formula & space group & theory & result \\
\hline
HgMoIr2 & P4/mmm & LDA & conventional cell volume 60.42 Å³; number of formula units Z 1 \\
VNa6KO6 & R-3m & PBE+U & conventional cell volume (hexagonal axes) 575.8 Å³; number of atoms in the cell 42 \\
ScCu2Se3 & C2/m & r²SCAN & conventional cell volume 503.0 Å³; number of formula units Z 4 \\
Ga4NP2Sb & P3m1 & GGA-PBEsol & conventional cell volume 157.4 Å³; number of formula units Z 1; volume per atom 19.68 Å³ \\
In3Zn3As4Te2 & P-4m2 & r²SCAN+rVV10 & conventional cell volume (12 atoms) 323.0 Å³ \\
AlHf4Ge & I422 & r²SCAN & conventional cell volume 235.8 Å³; number of atoms in the cell 12; volume per atom 19.65 Å³ \\
Li5SbO5 & C2/m & MACE-MPA-0 (machine-learned potential) & conventional cell volume (Z = 2) 222.8 Å³; volume per atom 10.13 Å³ \\
Ir4Ba3Sb4 & I-43m & GGA-PBEsol & conventional cell volume (Z = 2) 549.1 Å³ \\
CuAl & R-3m & PET-OMAD-S (machine-learned potential) & conventional cell volume (hexagonal axes, 6 atoms) 79.50 Å³ \\
Mo2WS5Se & P3m1 & vdW-DF2 & conventional cell volume 184.9 Å³; number of formula units Z 1 \\
Al2VTi4B3 & R-3m & GGA-PBE & conventional cell volume (hexagonal axes) 418.5 Å³; number of atoms in the cell 30 \\
δ-vanadium oxyphosphate & - & GGA-PBEsol & conventional cell volume (56 atoms) 733.2 Å³ \\
Al3Au2Ba & P6/mmm & PET-OMAD-S (machine-learned potential) & conventional cell volume 123.7 Å³; number of formula units Z 1 \\
MoWSe4 & P-6m2 & rev-vdW-DF2 & conventional cell volume 123.5 Å³; number of formula units Z 1 \\
Ca2Si3 & P3m1 & r²SCAN & conventional cell volume 118.8 Å³; number of formula units Z 1; volume per atom 23.75 Å³ \\
Ga3B2SbN3As3 & P31m & PET-OMat-S (machine-learned potential) & conventional cell volume 183.8 Å³; number of formula units Z 1; volume per atom 15.31 Å³ \\